When germanium on the calcium site (Ge_Ca) in post-titanite CaGe2O5 (in the growth that favours it most) is calculated with r2SCAN with HSE06 band edges, the formation energy with the Fermi level at midgap is 0.45 eV.
We ran r2SCAN with HSE06 band edges on nitrogen incorporated on the oxygen sublattice (N_O) in W2BaTeO9 (P21) (site 2a at 0.21 0.68 0.06, in the growth that favours it most) and found that its formation energy with the Fermi level at midgap is 3.42 eV.
When interstitial silver (Ag_i) in epsilon-silver vanadium oxide (in equilibrium with the phases into which the crystal would decompose) is calculated with r2SCAN with HSE06 band edges, the formation energy with the Fermi level at midgap is 0.22 eV.
When C on N's site in Ba4MgSi2N6 (Fddd) (site 16f at 0.12 0.51 0.12, in the growth that favours it most) is calculated with r2SCAN with HSE06 band edges, the formation energy with the Fermi level at midgap is 1.96 eV.
When Te on Cd's site in HgCdTe2 (P-4m2) (in the growth that favours it most) is calculated with r2SCAN+rVV10 with HSE06 band edges (remark: further charges may be stable), the formation energy with the Fermi level at midgap is 1.36 eV.
When S vacancy in Tl3SbS3 (R3m) (in the growth that favours it most) is calculated with r2SCAN+rVV10 with HSE06 band edges (remark: further charges may be stable), the formation energy with the Fermi level at midgap is 1.05 eV.
When samarium incorporated on the lanthanum sublattice (Sm_La) in BiLaBa2O6 (C2/m) (in the growth that favours it most) is calculated with r2SCAN with HSE06 band edges (remark: further charges may be stable), the formation energy with the Fermi level at midgap is 0.10 eV.
We ran r2SCAN+rVV10 with HSE06 band edges on the sulfur vacancy (V_S) in ZnHg3S4 (P-43m) (in the growth that favours it most) and found that its formation energy with the Fermi level at midgap is 0.74 eV.
We ran r2SCAN with HSE06 band edges on Mg on In's site in InGaO3 (R-3) (in the growth that favours it most) and found that its formation energy with the Fermi level at midgap is 1.26 eV.
When the oxygen vacancy (V_O) in Hf3Ba4O10 (I4/mmm) (site 4e at 0 0 0.07, in the growth that favours it most) is calculated with r2SCAN with HSE06 band edges (remark: further charges may be stable), the formation energy with the Fermi level at midgap is -1.04 eV.
We ran r2SCAN with HSE06 band edges on Zn vacancy in Ba3SrZn2W2O12 (R3m) (site 3a at 0 0 0.63, in the growth that favours it most) and found that its formation energy with the Fermi level at midgap is 0.95 eV.
We ran r2SCAN with HSE06 band edges on terbium incorporated on the barium sublattice (Tb_Ba) in BaMg(CO3)2 (barium magnesium carbonate) (R-3c) (in the growth that favours it most) (remark: further charges may be stable) and found that its formation energy with the Fermi level at midgap is 1.76 eV.
When Pd vacancy in Hf2Pd2AlSb (I-42d) (in the growth that favours it most) is calculated with r2SCAN with HSE06 band edges, the formation energy with the Fermi level at midgap is 1.96 eV.
When gallium on the silver site (Ga_Ag) in AlGaAg2Te4 (I-4) (site 2a at 0 0 0, in the growth that favours it most) is calculated with r2SCAN+rVV10 with HSE06 band edges (remark: further charges may be stable), the formation energy with the Fermi level at midgap is 1.31 eV.
When silicon incorporated on the nitrogen sublattice (Si_N) in h-boron nitride (in the growth that favours it most) is calculated with r2SCAN+rVV10 with HSE06 band edges, the formation energy with the Fermi level at midgap is 6.43 eV.
We ran r2SCAN with HSE06 band edges on the lithium interstitial (Li_i) in titanium dioxide-II (in the growth that favours it most) (remark: further charges may be stable) and found that its formation energy with the Fermi level at midgap is -0.78 eV.